Within DFT-HSE06, HgSnTe4Zn2 [No. 82] is found to have a unit cell volume of 550.3 Å³ and a number of formula units Z of 2.
Within DFT-r2SCAN, N3Y2Zr [No. 12] is found to have a unit cell volume of 326.2 Å³ and a number of atoms in the cell of 24.
SiO2 [I41/amd] was studied in DFT (LDA), where its unit cell volume (Z = 4) equals 101.5 Å³ and its volume per atom equals 8.460 Å³.
Within DFT-r2SCAN, AsLi3Se4 [No. 215] is found to have a unit cell volume (8 atoms) of 191.4 Å³.
Within DFT-PBEsol, As2GaIn [No. 156] is found to have a unit cell volume (8 atoms) of 204.2 Å³.
Co2Cu [No. 139] was studied in DFT-PBE, where its unit cell volume equals 67.72 Å³, its number of atoms in the cell equals 6 and its volume per atom equals 11.29 Å³.
NaPd6Ta [No. 59] was studied in DFT-r2SCAN, where its unit cell volume (16 atoms) equals 249.1 Å³.
Within DFT-r2SCAN, CRuTi2 [No. 194] is found to have a unit cell volume (8 atoms) of 100.6 Å³.
CsNb(PO4)2 [C2/c] was studied in DFT-r2SCAN, where its unit cell volume (48 atoms) equals 813.6 Å³.
CuGa2Pd3 [No. 72] was studied in DFT-r2SCAN, where its unit cell volume (24 atoms) equals 350.0 Å³.
IrRhW2 [No. 123] was studied in DFT-PBEsol, where its unit cell volume (4 atoms) equals 58.46 Å³.
C13H11CuN3O2S [No. 2] was studied in r²SCAN+rVV10, where its unit cell volume (62 atoms) equals 613.2 Å³.
Cd4Si2Sr3 [No. 12] was studied in DFT-PBEsol, where its unit cell volume equals 475.1 Å³, its number of atoms in the cell equals 18 and its volume per atom equals 26.40 Å³.
BaCuGaSn2 [No. 107] was studied in DFT-r2SCAN, where its unit cell volume (Z = 2) equals 247.8 Å³.
Ga2Ni2Si [No. 164] was studied in DFT-r2SCAN, where its unit cell volume (5 atoms) equals 65.04 Å³ and its volume per atom equals 13.01 Å³.
Within WC, NbWAlC [P63mc] is found to have a unit cell volume (Z = 2) of 110.4 Å³.
Ag2AlGaO4 [No. 166] was studied in r²SCAN+D3(BJ)-ATM, where its unit cell volume (hexagonal axes, 24 atoms) equals 273.7 Å³.
Ba3MnN3 [No. 176] was studied in DFT-r2SCAN, where its unit cell volume equals 318.5 Å³ and its number of formula units Z equals 2.
Nb4S7Te [No. 156] was studied in r²SCAN+D3(BJ), where its unit cell volume equals 244.6 Å³ and its number of formula units Z equals 1.
CuInZr2 [No. 139] was studied in DFT-r2SCAN, where its unit cell volume equals 310.7 Å³ and its number of atoms in the cell equals 16.
Within DFT-PBEsol, rocksalt niobium mononitride is found to have a unit cell volume (8 atoms) of 85.93 Å³.
Se3SiTi [No. 148] was studied in HSE06+D3, where its unit cell volume (hexagonal axes) equals 646.2 Å³ and its number of formula units Z equals 6.
Zr2I2BrCl [P1] was studied in PET-OMat-S+D3(BJ) (machine-learned potential), where its unit cell volume equals 336.8 Å³, its number of formula units Z equals 2 and its volume per atom equals 28.07 Å³.
HfPd5 [No. 65] was studied in r²SCAN+rVV10, where its unit cell volume (Z = 2) equals 184.2 Å³ and its volume per atom equals 15.35 Å³.